Simulation summary

Within rVV10, a sheet of SnZnSeTe (P63mc) (1 layer) is found to have an energy of cleavage of 0.4 J/m^2.
Within rVV10, an isolated sheet of scandium thiophosphate (ScPS₄) (P-1) (2L) is found to have an energy of cleavage of 0.3 J/m^2.
An isolated sheet of GaRhSe₃ (P2₁/m) (2L) was studied in HSE06+D3, where its energy of cleavage equals 0.2 J/m^2.
Within r2SCAN+D3(BJ), a sheet of WMoS3Se (C2/m) (3 layers) is found to have an energy of cleavage of 0.5 J/m^2.
Within PET-OMat-S+D3(BJ) (machine-learned potential), an isolated sheet of SbSeCl (P2₁/m) (1L) is found to have an energy of cleavage of 0.3 J/m^2.
Within PET-MAD-S 1.6+D3(BJ) (machine-learned potential), an isolated sheet of Sn₂Ge₂S₃Se₅ (Pm) (3L) is found to have an energy of cleavage of 0.3 J/m^2.
Within rVV10, an isolated sheet of AlB₂N₃ (P6₃/mcm) (1L) is found to have an energy of cleavage of 0.3 J/m^2.
Within rVV10, an isolated sheet of PtSn₂Se₆ (P-31m) (1L) is found to have an energy of cleavage of 0.4 J/m^2.
An isolated sheet of GaIn₃Se₃S (Pm) (2L) was studied in rVV10, where its energy of cleavage equals 0.3 J/m^2.
An isolated sheet of PtSn₂S₆ (C2/m) (1L) was studied in r2SCAN+D3(BJ), where its energy of cleavage equals 0.3 J/m^2.
Within PET-OMAD-S+D3(BJ) (machine-learned potential), an isolated sheet of Sn₂HfS₆ (P-31m) (2L) is found to have an energy of cleavage of 0.5 J/m^2.
Within r2SCAN+D3(BJ)-ATM, a sheet of In7GaSe8 (Cm) (1 layer) is found to have an energy of cleavage of 0.2 J/m^2.
Within HSE06+D3, an isolated sheet of vanadium oxytrifluoride (VOF₃) (Cmc2₁) (1L) is found to have an energy of cleavage of 0.2 J/m^2.
An isolated sheet of Pt₃VS₄Se₄ (Pm) (1L) was studied in r2SCAN+D3(BJ), where its energy of cleavage equals 0.5 J/m^2.
An isolated sheet of Mo₂SSeTe₂ (C2/m) (1L) was studied in r2SCAN+D3(BJ), where its energy of cleavage equals 0.4 J/m^2.